Calculated properties

Pa₂K₂Te₅ (space group Cmce) by r²SCAN+rVV10 => cell volume (36 atoms) 1221 Å³
Ga₃B₄As₇ (space group R3m) by GGA-PBEsol => unit cell volume (hexagonal axes, 42 atoms) 723.5 Å³, volume per atom 17.23 Å³
β-potassium tetrafluoroargentate(II) by r²SCAN => unit cell volume 248.9 Å³, number of atoms in the cell 14
Au₂AgPd₄ (space group C2/c) by GGA-PBEsol => cell volume V 433.4 Å³, number of atoms in the cell 28
NbSi (space group Cmmm) by r²SCAN => conventional cell volume 62.71 Å³, number of formula units Z 2, volume per atom 15.68 Å³
AlCuI₄ (space group C2/m) by PET-OMAD-S+D3(BJ) (machine-learned potential) => volume of the unit cell 330.0 Å³, number of atoms in the cell 12
gold (space group Fm3̄m) by EAM (force field) => unit cell volume (4 atoms) 67.42 Å³
Sn₅In₂V₃ (space group C2/m) by r²SCAN => unit cell volume (80 atoms) 1921 Å³, volume per atom 24.01 Å³
Pd₂WTa (space group P4mm) by rev-vdW-DF2 => volume of the conventional unit cell 63.42 Å³, number of formula units Z 1, volume per atom 15.85 Å³
In₄Tl₃NaI₈ (space group R3̄m) by r²SCAN+rVV10 => unit-cell volume (hexagonal axes, 48 atoms) 1944 Å³, volume per atom 40.50 Å³
ZrHf₇O₁₆ (space group P1) by r²SCAN => cell volume V 267.8 Å³, number of formula units Z 1, volume per atom 11.16 Å³
PbPt₂Si (space group Pmc2₁) by GGA-PBEsol => cell volume V 155.1 Å³, number of atoms in the cell 8, volume per atom 19.38 Å³